DFT results

At the DFT-r2SCAN level, CoNiSi₂ (Pmc2₁) shows a volume of the unit cell (8 atoms) of 93.41 Å³.

At the PET-OMAD-S (machine-learned potential) level, ZrTaSiGe (Pmm2) shows a unit cell volume (Z = 2) of 137.1 Å³.

According to DFT-PBEsol, Sc₅Ga₃N₈ (Immm) has a volume of the conventional unit cell of 339.4 Å³ and a number of formula units Z of 2.

According to PET-OMAD-S (machine-learned potential), NbTa2VC2 (Pm) has a unit cell volume (Z = 1) of 77.66 Å³ and a volume per atom of 12.94 Å³.

At the DFT-r2SCAN level, Co₂CuAl (I4/mmm) shows a unit cell volume of 94.08 Å³ and a number of atoms in the cell of 8.

At the DFT-HSE06 level, CaIrO3-type MgSiO₃ shows a volume of the unit cell (20 atoms) of 161.8 Å³.

According to DFT-PBEsol, zinc-blende HgTe has a cell volume (8 atoms) of 276.9 Å³ and a volume per atom of 34.61 Å³.

At the DFT-PBEsol level, ScIrCu6 (Fm-3m) shows a cell volume of 406.9 Å³ and a number of formula units Z of 4.